Computed values

Compound & Symmetry & System & Theory & Remark & Conduction-band effective mass [m0] \\
\hline
HgPb$_3$STe$_3$ & Pm, no. 6 & - & r2SCAN meta-GGA & - & 0.47 \\
Ba$_3$Ga$_2$O$_6$ & I4/mmm, no. 139 & - & MS1 & - & 0.35 \\
InLiP$_2$Se$_6$ & C2, no. 5 & - & r2SCAN+rVV10 & - & 0.28 \\
Ba$_4$SSe$_3$ & R$\bar{3}$m, no. 166 & - & r2SCAN+rVV10 & - & 0.43 \\
Pt$_3$S$_4$Se$_4$Sn & Cm, no. 8 & - & optB88-vdW & doubtful: the gap is so narrow that the bands may be inverted & 0.43 \\
La$_3$Ni$_2$O$_8$Sr & Amm2, no. 38 & - & r2SCAN+U & - & 1.60 \\
Be$_2$HgTe$_4$Zn & Pmm2, no. 25 & - & DFT (PBEsol) & - & 0.27 \\
AlAsCuO$_5$ & P2$_1$/c, no. 14 & - & r2SCAN meta-GGA & - & 27.00 \\
B$_2$PbS$_2$Se$_2$ & C2, no. 5 & - & TASK & doubtful & 0.79 \\
C$_{16}$H$_{12}$N$_2$O$_8$PtS$_4$ & P$\bar{1}$, no. 2 & at 4 GPa & TM & - & 1.04 \\
Na2Pt(SeO3)2 & C2/m & - & r2SCAN meta-GGA & - & 1.40 \\
C11H12N2O4S & P-1 & - & r2SCAN+rVV10 & - & 2.40 \\
O$_6$Sc$_3$Ti & P$\bar{1}$, no. 2 & - & r2SCAN+U & - & 3.80 \\
AuMgNaTe$_2$ & P2/c, no. 13 & - & r2SCAN+rVV10 & - & 0.55 \\
C$_8$H$_{21}$NO$_4$Te & P$\bar{1}$, no. 2 & - & r2SCAN+D3(BJ) & doubtful & 2.36 \\
In2BrCl & Pmmm & 3 + 3 superlattice & HSE06 hybrid DFT & doubtful: the result may have an error that comes from the set-up or the analysis & 0.30 \\
CuFrPuTe$_3$ & Cmcm, no. 63 & - & r2SCAN+rVV10 & - & 17.00 \\
triclinic CeAg2CuCl8 & #2 & - & r2SCAN+rVV10 & - & 38.00 \\
GaNbO4 & I-4 & - & TASK & doubtful & 4.27 \\
Al$_2$BrClTe$_2$ & Cm, no. 8 & - & vdW-DF-cx & - & 0.36 \\
orthorhombic Cl1 Cr1 Cs1 O3 & Pnma, No. 62 & - & r2SCAN meta-GGA & - & 10.00 \\
ZrMo$_2$O$_8$ (zirconium(IV) molybdate) & P$\bar{3}$m1, no. 164 & - & rev-vdW-DF2 & - & 0.85 \\
CeNa$_2$O$_4$V & P2/m, no. 10 & - & r2SCAN+U & - & 20.00 \\
LaF$_3$ (lanthanum trifluoride) & Pnma, no. 62 & - & r2SCAN meta-GGA & - & 46.00 \\